DFT results

Task: estimate the BLYP result for Pt2Cu3Ag3 (Fmmm).
Answer: unit cell volume (Z = 4) 514.8 Å³ and volume per atom 16.09 Å³

Q: What does HSE give for Co2ZrSi2 (I4/mmm)?
A: The unit cell volume (10 atoms) is 131.1 Å³.

Task: estimate the GGA-PBE result for CaMgP₂S₆ (#149).
Answer: unit cell volume 269.0 Å³ and number of formula units Z 1

Task: estimate the GGA-PBEsol result for Ta₃AlC (#63).
Answer: unit cell volume (Z = 4) 292.0 Å³

Q: What does GGA-PBEsol give for Ti₆Nb₂MoNi₃ (#65) (remark: doubtful: it relaxed to a cell whose proportions differ from the given one's by over 8%)?
A: The unit cell volume (24 atoms) is 352.4 Å³ and the volume per atom is 14.68 Å³.

Task: estimate the MACE-MPA-0+D3(BJ) (machine-learned potential) result for Ga2SeS (P3m1).
Answer: unit cell volume 187.1 Å³, number of formula units Z 2 and volume per atom 23.38 Å³

Q: What does GGA-PBEsol give for CaCuGa3 (F222)?
A: The unit cell volume is 358.6 Å³ and the number of formula units Z is 4.

Task: estimate the r²SCAN result for MoPtGa (#65).
Answer: unit cell volume 183.0 Å³ and number of atoms in the cell 12

Q: What does MACE-MPA-0 (machine-learned potential) give for Fe5Co (Cmmm)?
A: The unit cell volume is 141.5 Å³ and the number of atoms in the cell is 12.

Task: estimate the PET-OMat-S (machine-learned potential) result for LuGaYN3 (Imm2).
Answer: unit cell volume (Z = 2) 154.0 Å³ and volume per atom 12.84 Å³

Task: estimate the r²SCAN result for CsScV₂O₇ (#5).
Answer: unit cell volume (22 atoms) 412.3 Å³

Task: estimate the r²SCAN result for Li3Ba4AgP2 (R3m).
Answer: unit cell volume (hexagonal axes, 30 atoms) 953.4 Å³

Q: What does GGA-PBEsol give for In2NSb (R3m)?
A: The unit cell volume (hexagonal axes, 12 atoms) is 282.2 Å³.

Q: What does SCAN give for CuAu-ordered Ga2PAs (P-4m2)?
A: The unit cell volume is 85.86 Å³, the number of formula units Z is 1 and the volume per atom is 21.46 Å³.

Q: What does PET-MAD-S 1.6 (machine-learned potential) give for hexagonal close-packed Ti?
A: The unit cell volume (2 atoms) is 34.89 Å³.

Task: estimate the r2SCAN+rVV10 result for IrBr₃ (#148).
Answer: unit cell volume (hexagonal axes) 626.6 Å³ and number of atoms in the cell 24

Task: estimate the r²SCAN result for YScB₄ (#47).
Answer: unit cell volume (6 atoms) 66.95 Å³

Task: estimate the r²SCAN result for PdPtCuZn (#216).
Answer: unit cell volume 217.6 Å³ and number of formula units Z 4

Q: What does GGA-PBEsol give for CdO (R3m)?
A: The unit cell volume (hexagonal axes, Z = 9) is 290.0 Å³.

Q: What does r²SCAN give for Ba₃WN₄ (#62)?
A: The unit cell volume (Z = 4) is 636.2 Å³.

Task: estimate the MACE-MPA-0 (machine-learned potential) result for MgCdHg₄S₂Se₄ (#1).
Answer: unit cell volume (Z = 1) 346.7 Å³ and volume per atom 28.89 Å³

Task: estimate the GGA-PBEsol result for CoPt₃Ni₃ (#8).
Answer: unit cell volume (14 atoms) 178.4 Å³

Task: estimate the PBE+D3(BJ) result for MgCd2Zn2O5 (R3m).
Answer: unit cell volume (hexagonal axes) 416.7 Å³ and number of formula units Z 3

Q: What does r²SCAN give for LuPt₅ (#191)?
A: The unit cell volume is 107.2 Å³, the number of formula units Z is 1 and the volume per atom is 17.87 Å³.